DFT results

* Ti3Zn2In2 (space group Cmmm): DFT (r2SCAN) intraband plasma frequency 2.07 eV, √⟨v_F²⟩ 2.43 ×10⁵ m/s, resistivity–mean free path product (ρλ) 30.2 ×10⁻¹⁶ Ω m², plasma frequency along the direction where it is lowest 1.45 eV, maximum plasma energy ħω_p 2.82 eV, electrical resistivity times electron mean free path (ρ·λ) for transport along the best axis 17.1 ×10⁻¹⁶ Ω m²
* Cs3NaS (space group Pm-3m, No. 221): PET-MAD-S 1.6 (machine-learned potential) softest optical mode frequency at q = 0 (negative if unstable) 16.30 cm-1
* ThPdSi (space group P63mc, No. 186): DFT (r2SCAN) bulk modulus K 128 GPa
* bixbyite indium(III) oxide (space group Ia-3, No. 206), Be_In: hybrid DFT (HSE06) acceptor ionization energy (−1/0) 1.14 eV, (−1/0) level's depth below the conduction band minimum 1.46 eV
* Tm10AsS11 (space group C2/m, No. 12): DFT (r2SCAN) atomic volume 22.1 Å³/atom
* SrTaO2N (space group Ima2): DFT (r2SCAN) electron density-of-states effective mass 1.0 mₑ, effective density of states in the conduction band at 300 K 2.6e+19 cm^-3, energy separation to the next conduction band 0.00 eV, hole mass 0.60 mₑ, hole DOS mass m_dh 1.9 mₑ, VB effective density of states at 300 K 6.5e+19 cm^-3
* 3R-WS2 (space group R3m), W 4f core level, reference: tungsten, in space group 229: DFT (r2SCAN) binding energy with respect to the top of the valence band 32.25 eV, core-level ΔE_b 0.85 eV, initial-state core-level shift 0.63 eV, final-state part of the XPS binding energy shift 0.22 eV
* NbFe4Al3 (space group P4/mmm, No. 123): DFT (r2SCAN) modulus of elasticity in shear 68.2 GPa, Young's modulus 175 GPa, Poisson ratio (ν) 0.28, density ρ 6.36 g/cm³, hydrostatic bulk modulus 133 GPa, universal elastic anisotropy (A_U) 3.1
* tin(IV) selenide (space group Fd-3m, No. 227): r2SCAN + SOC (remark: The undoped crystal's own electrons and holes change the coefficient by 10 μV/K or more up to 10¹⁹ per cm³ at 600 K and up to 10²⁰ at 900 K, and the second set's often at heavier doping and lower temperature too. Those values, of which some even have their sign reversed, hang on the gap, and on giving electrons and holes the same relaxation time. r2SCAN usually makes a gap too narrow. HSE06 gives these bands a gap of 0.92 eV) intrinsic carrier concentration at 300 K 1e+15 cm^-3, intrinsic carrier concentration at 600 K 8.6e+17 cm^-3, intrinsic carrier concentration at 900 K 1e+19 cm^-3
* Rb2GeVF6 (space group Fm-3m, No. 225): r2SCAN+U paramagnetic Curie–Weiss temperature 0.61 K
* C6H3N2SBr (space group P-1, No. 2): r2SCAN+rVV10 elastic tensor component C11 16.5 GPa, elastic tensor component C12 7.4 GPa, elastic tensor component C13 7.2 GPa, elastic tensor component C22 26.0 GPa, elastic tensor component C23 5.9 GPa, elastic tensor component C33 31.2 GPa
* Ca2TeI2 (space group R-3m): r2SCAN+rVV10 shifted to the HSE06 gap refractive index extrapolated to infinite wavelength 2.11, high-frequency dielectric constant 4.44, index of refraction at 589 nm 2.20, long-wavelength birefringence 0.023, refractive-index anisotropy at 589 nm 0.032, Abbe value 16